Calculated properties

| Crystal | Space group | Functional | Result |
|---|---|---|---|
| Hf2Ni2Sn | P42/mnm | SevenNet-l3i5 (machine-learned potential) | unit cell volume (Z = 4) 338.0 Å³ |
| Hf3TiO8 | Amm2 | DFT-PBEsol | unit cell volume 253.0 Å³; number of formula units Z 2 |
| PdZrCl6 | C2/m | r2SCAN+rVV10 | cell volume V (16 atoms) 403.7 Å³ |
| Pt3Ni4Cu | I4/mmm | DFT-PBEsol | unit-cell volume 198.3 Å³; number of formula units Z 2; volume per atom 12.39 Å³ |
| In5Ga2P7 | I-4m2 | DFT (r2SCAN) | unit cell volume 675.1 Å³; number of formula units Z 2; volume per atom 24.11 Å³ |
| MgAg2In | Fm-3m | vdW-DF-C09 | unit cell volume 298.2 Å³; number of formula units Z 4; volume per atom 18.64 Å³ |
| ordered Mg0.25Zn0.75S0.5Se0.5 | R3m | DFT-PBEsol | unit cell volume (hexagonal axes, 24 atoms) 518.8 Å³ |
| CuZnGaSe3 | Cc | DFT (r2SCAN) | volume of the conventional unit cell 532.1 Å³; number of atoms in the cell 24; volume per atom 22.17 Å³ |